| Crystal | Symmetry | Case | Functional | Remark | Result |
|---|---|---|---|---|---|
| NbV2Ga3 | C2/m | - | PBEsol | - | min. optical phonon freq. at Γ (imag. as negative) 145.0 cm⁻¹ |
| CuAu-ordered Ga0.5Al0.5N | - | v_{N} | HSE06 | - | (3+/2+) defect level above the top of the valence band 0.47 eV; (3+/2+) defect level below the bottom of the conduction band 3.70 eV; (2+/1+) defect level above the top of the valence band 0.59 eV; (2+/1+) defect level below the bottom of the conduction band 3.58 eV; (1+/0) defect level above the top of the valence band 3.57 eV; (1+/0) defect level below the bottom of the conduction band 0.60 eV |
| K6BiF12 | R-3, #148 | - | HSE06 | - | computed band gap 0.00 eV |
| Mn5Ga3Ge2 | Cmcm, #63 | - | r2SCAN | - | density of states at the Fermi level 0.63 per eV per atom |
| yttrium molybdate | P-421m, #113 | Zr_{Y} | r2SCAN with HSE06 band edges | further charges may be stable | emission linewidth at room temperature for hole capture by the 0 charge state 0.72 eV |
| Pd8Pt2Ge | C2/m, #12 | - | r2SCAN | - | imaginary part of the interband dielectric function at 3 eV 11; imaginary part of the interband dielectric function at 5 eV 5.1 |
| Ag4Zn5Ga2 | P2/m, #10 | - | r2SCAN | - | optical dielectric constant (real part, 633 nm) -24; imaginary relative permittivity (2nk) at 633 nm 26 |
| CsGeB3O7 | Pna21, #33 | - | r2SCAN | signs depend on the cell's orientation | 33 component of the linear electro-optic tensor r -1.60 pm/V; 23 component of the linear electro-optic tensor r 1.27 pm/V; 51 component of the linear electro-optic tensor r 0.95 pm/V; 42 component of the linear electro-optic tensor r 0.90 pm/V; 13 component of the linear electro-optic tensor r 0.62 pm/V |
| Ba3Si4As6 | P21/m, #11 | - | r2SCAN+rVV10 shifted to the HSE06 gap | - | zero-frequency electronic refractive index 3.11; high-frequency dielectric constant 9.66; n(589 nm) 3.66; static electronic birefringence 0.179; refractive-index anisotropy at 589 nm 0.179; E_onset (direct absorption, α = 1/μm) 1.72 eV |
| high-pressure δ-vanadium pentoxide | - | at 600 K | r2SCAN | - | lattice contribution to the thermal conductivity parallel to a 5.2 W/(m K); lattice thermal conductivity κl in the b direction 3.5 W/(m K); lattice thermal conductivity along [001] 3.4 W/(m K) |
| NaLi4TaO5 | C2/m | - | r2SCAN | - | volume 10.4 Å³ per atom |
| nitrous oxide | Pnma, #62 | - | r2SCAN | - | E(first peak) − E(first inflection) 0.4 eV |
| ScZrRu | Ima2, #46 | - | r2SCAN | - | volume 20.0 Å³ per atom |
| YFe7Co5 | Imm2, #44 | - | r2SCAN | - | maximum ρλ over the transport axes 16.6 ×10⁻¹⁶ Ω m²; spin polarization of the current 73 % |
| Rh6IrAl | P4/mmm, #123 | - | HSE06 | - | computed band gap 0.00 eV |
| Mo9Si | C2/m, #12 | - | r2SCAN | - | energy relative to competing phases 62 meV/atom; crystal binding energy relative to isolated atoms 5.60 eV atom⁻¹; electronic DOS g(EF) 0.45 per eV per atom |
| K2Cd(SeO3)2 | R-3m, #166 | K_{Cd} | r2SCAN with HSE06 band edges | further charges may be stable | (0/1-) defect level above the top of the valence band 1.37 eV; (0/1-) defect level below the bottom of the conduction band 4.10 eV |
| BaCa2Si6 | R-3 | - | LDA | - | volume 21.7 Å³ per atom |
| CmSb5O12 | R-3m, #166 | - | r2SCAN | - | computed band gap 3.79 eV |
| bilayer with CdPSe3 on top of GaS | - | - | r2SCAN+rVV10 | - | interlayer adhesion energy 12.5 meV Å⁻²; interface spacing 3.51 Å; interfacial dipole 0.00838 eV |
| Cs5PuO6 | C2/m | - | r2SCAN+U | - | O 2p PDOS per atom integrated over occupied states 4.8; O 2p-band center vs. VBM (occupied states) -1.39 eV |
| Hg2PuO5 | C2/c, #15 | - | r2SCAN | - | volume 15.7 Å³ per atom |
| Ca2Ru2O7 | Ima2, #46 | - | r2SCAN | - | CBM effective mass 1.40 m_0 |
| rutile germanium dioxide | P42/mnm, #136 | As_{Ge}-Sb_{Ge} pair | r2SCAN | - | metastable (2+/1+) defect level above the top of the valence band 2.41 eV; metastable (1+/0) defect level above the top of the valence band 2.14 eV |
| MgZnSi2P4 | I-4 | (001) surface, ending in half a plane of MgSi over 2 P, from the bulk band edges | HSE06 | - | surface ionization potential 4.99 eV |
| Pb2CdO2Cl2 | C2/m, #12 | - | r2SCAN+rVV10 | - | stiffness coefficient c46 -2.2 GPa |
| Ni3CrSe2S2 | Cmm2, #35 | - | r2SCAN | - | K0 50 GPa |
| Rb2MnBr2Cl2 | Cmm2, #35 | 2 + 2 superlattice | PBEsol | not the ground state | net magnetic moment μ 0.71 μB/atom |
| C11H9AuCl3N | P-1 | - | r2SCAN+rVV10 | - | effective mass of holes at 8° to the bc-plane normal 9.2 m_0; effective mass of holes at 29° to the ac-plane normal 14 m_0; effective mass of holes at 10° to the c-axis 34 m_0 |
| CaO2 | Pna21 | - | r2SCAN | - | principal EFG component Vzz at the Ca site 1.07 ×10²¹ V/m²; asymmetry parameter of the electric field gradient at Ca 0.46; Ca quadrupolar coupling constant CQ (absolute value) 1.06 MHz; highest nuclear quadrupole resonance frequency of calcium 0.222 MHz |
| ZnNi2O4 | I41/a | (110) surface, ending in half a plane of Zn over O | r2SCAN | - | local magnetic moment of the topmost Ni atoms 0.82 μ_B |
| Co2Si3 | P63/mmc, #194 | - | r2SCAN | - | net magnetic moment μ 0.00 μB/atom |